Q: What does r²SCAN give for Nb2FePd (space group P4/mmm, tetragonal)?
A: The principal EFG component Vzz at the Pd site is -1.15 ×10²¹ V/m², the asymmetry parameter of the electric field gradient at Pd is 0.00, the magnitude of e²qQ/h at the Pd site is 18.4 MHz and the highest Pd NQR frequency is 5.51 MHz.